First-principles data

At the DFT (PBEsol) level, orthorhombic Ag6SbSn (Pmm2) shows a N(E) within ~0.4 eV of EF of 0.256 states/eV per atom and a mixing energy relative to Ag3Sn and Ag3Sb in the Pmmn structure of -0.243 meV per atom. At the r2SCAN meta-GGA level, cubic HfNiPdZn (F-43m) (remark: metallic, and in good metals electrons carry most of the heat) shows a K/μ of 4.47, a compressional wave velocity of 4.35 km/s, a shear wave velocity of 1.80 km/s, an average sound velocity of 2.04 km/s, a Debye temperature (ΘD) of 247 K and a minimum lattice thermal conductivity of 0.73 W/(m·K). At the r2SCAN meta-GGA level, CoNi8 (I4/mmm) shows a volume of 10.7 Å³/atom. According to r2SCAN+rVV10, rhombohedral Ge4SeTe3 (R3m) (T = 300 K) has a median mean free path Λ of thermal energy carriers of 8.8 nm, a median vg of heat-carrying phonons of 1.5 km/s and a median τ of heat-carrying phonons of 6.0 ps. According to r2SCAN meta-GGA, orthorhombic tin selenide (Pnma) has a Frohlich mass (hole) of 0.36 m_e and a Frohlich mass (electron) of 0.24 m_e. At the r2SCAN meta-GGA level, La2Ag2Ti3O10 (I4/mmm) shows a frequency of the strongest IR mode of 232 cm^-1, an integrated molar absorption coefficient of the strongest IR band of 4999 km/mol, a total IR intensity of 25027 km/mol and a highest infrared-active longitudinal optical mode frequency of 863 cm^-1. At the HSE06 hybrid DFT level, orthorhombic F8MgMn2Pb (Cmmm) shows a calculated minimum direct band gap of 5.15 eV and a calculated electronic band gap Eg with SOC included of 4.76 eV. At the HSE06 + spin-orbit coupling level, conduction-band electrons in orthorhombic Ba3OSn (Imma) shows a largest ratio of power factor to scattering time at room temperature of 6.2 ×10¹⁰ W/(m K² s), a largest ratio of power factor to scattering time at 600 K of 19 ×10¹⁰ W/(m K² s) and a largest ratio of power factor to scattering time at 900 K of 38 ×10¹⁰ W/(m K² s). According to r2SCAN meta-GGA, the (001) surface of HfWSi (Pnma) has a surface energy per unit area of 2.67 J/m^2. At the r2SCAN meta-GGA level, monoclinic O4SeTe (Cc) shows a maximum phonon frequency of 845 cm^-1, a maximum longitudinal phonon frequency at the Gamma point of 843 cm^-1, a phonon band centre of 335 cm^-1, a Debye temperature from the mean phonon frequency of 643 K, a widest gap in the phonon density of states of 20 cm^-1 and a zero-point vibrational energy (ZPVE) of 62.3 meV per atom. According to r2SCAN meta-GGA, orthorhombic CuFeSn4Sr2 (Amm2) has a net magnetic moment μ of 0.00 μB/atom. According to r2SCAN+rVV10, monoclinic GeS4Sr2 (P2_1/m) has a stiffness matrix element C44 of 18.7 GPa, a stiffness matrix element C55 of 30.1 GPa, a stiffness matrix element C66 of 9.1 GPa, a stiffness matrix element C15 of -15.2 GPa, a stiffness matrix element C25 of 1.8 GPa and a stiffness matrix element C35 of 5.8 GPa. At the a learned potential, on slabs that it relaxed and DFT didn't level, alpha-quartz BeF2 (P3121) shows a Wulff-averaged surface energy from slabs optimized by a machine learning interatomic potential without DFT relaxation of 0.87 J/m^2, a relative area of the predominant {hkl} family on the equilibrium crystal shape (ECS), from MLIP-optimized slabs without DFT reoptimization of 25 %, a Wulff shape flatness (MLIP-relaxed slabs, no DFT relaxation) of 1, an equilibrium morphology elongation (slabs optimised with an ML potential, not with DFT) of 1.03 and an ECS sphericity from MLFF-relaxed slabs without DFT relaxation of 0.973. According to r2SCAN meta-GGA, tetragonal Mo8Nb (I4/mmm) (biaxial ε∥ = -1%, (001) plane) has a N(E) within ~0.2 eV of EF of 0.523 states/eV per atom, an E(ε) − E(0) of 5.302 meV per atom and a mean in-plane stress σ∥ (positive = tensile) of -5.470 GPa. According to r2SCAN+rVV10, the neutral Li vacancy (VLi) (12-fold site) in orthorhombic AuLi7N2 (Cmmm) (relative to the pure elements, supercell of 40 atoms) has a ΔEf of 2.84 eV. At the r2SCAN meta-GGA level, CaLaAlO4 (I4mm) (at 600 K) shows a cubic anharmonicity of the forces at classical thermal amplitudes as a percentage of the harmonic term of 15, a percent of heat-carrying phonon scattering due to four-phonon processes of 19 and a percentage contribution of tunneling to thermal conductivity of 21.